DFT results

DFT (r2SCAN) gives orthorhombic SnZr$_{5}$ (space group Cmmm, no. 65) a C$_{abs}$/V of a small sphere in water (400–700 nm) of 13 μm²/μm³ and a C$_{abs}$/V of a small sphere in water (700–1350 nm) of 4.8 μm²/μm³.

Measurements on Ga0.5In0.5As (alloy, F-43m) find a band gap of 0.72 eV (polycrystal, 300 K, direct, n = 5e16 to 2.5e18 cm-3, photoconductivity). hybrid DFT (HSE06) gives InGaAs2 (space group Pmm2) a calculated energy gap of 0.00 eV.

HSE06+SOC gives holes in ZnGa2S4 (space group P-42m) a 300 K Seebeck coefficient when doped to 1e+18 carriers per cubic centimeter of 618 uV/K, a 300 K Seebeck coefficient when doped to 1e+19 carriers per cubic centimeter of 421 uV/K, a 300 K Seebeck coefficient when doped to 1e+20 carriers per cubic centimeter of 232 uV/K and a 300 K Seebeck coefficient when doped to 1e+21 carriers per cubic centimeter of 94 uV/K.

r2SCAN+rVV10 predicts that the (111) surface of cubic SrCl$_{2}$ has a surface energy per unit area of 0.31 J m⁻².

r2SCAN+rVV10 gives Rb2Pm2HfSe6 (space group C2/m) a b-axis hole effective mass of 0.44 m_0, a hole effective mass along [100] of 0.55 m_0 and an out-of-plane hole effective mass (⊥ ab) of 11 m_0.

hybrid DFT (HSE06) predicts that the (110) surface of tetragonal Al$_{4}$NiIr$_{2}$Ru (space group P4mm, no. 99) (10.5 Å film) has a workfunction of 4.94 eV.

MACE-MPA-0 (machine-learned potential) predicts that hexagonal AlAg$_{6}$Cd (space group P$\bar{6}$m2, no. 187) has a min. optical phonon freq. at Γ (imag. as negative) of 39.34 cm-1.

DFT (LDA) predicts that YAgZnAl2 (space group I4mm) has a formation enthalpy of -0.42 eV/atom.